Computed values

Compound, Symmetry, Case, Method, Remark, Result
Pb1 Se2, No. 58, -, HLE16, -, optical transition energy (median) 4.212 eV
Be3 Hg2 Se3 Te2, No. 8, -, r2SCAN, -, optical transition energy (median) 4.817 eV
cubic Ag3PO4, -, -1.6% uniaxial deformation along [001], PBEsol, -, optical transition energy (median) 6.475 eV; ΔE vs. the undeformed cell 0.631 meV/atom; uniaxial tensile stress (negative in compression) -0.893 GPa
ordered Cd0.25Zn0.75O, No. 166, +2% (0001) biaxial strain, AK13, -, optical transition energy (median) 7.705 eV
Bi2 Mg2 Sr1, No. 139, -, HSE06+BSE, -, optical transition energy (median) 2.463 eV
B1 Te1, No. 164, -, SCAN+rVV10, -, optical transition energy (median) 4.881 eV
Na1 S1 Se1 Y1, No. 160, -, HSE06+BSE, -, optical transition energy (median) 5.650 eV
Ag2 Hg1 S2 Se2 Sn1, No. 42, -, HSE06, doubtful, optical transition energy (median) 4.546 eV
InSeBr, P3m1, -, OFR2, -, optical transition energy (median) 5.419 eV
Ca1 F6 S1, No. 12, -, PBEsol, -, optical transition energy (median) 8.478 eV
BaSrAgP, F-43m, -, HSE06+BSE, -, optical transition energy (median) 1.159 eV
Ga1 Na1 Te2, No. 115, -1% (001) biaxial strain, HLE17, -, optical transition energy (median) 4.862 eV
K1 Sb1 Sr1, No. 129, -, WC, -, optical transition energy (median) 3.046 eV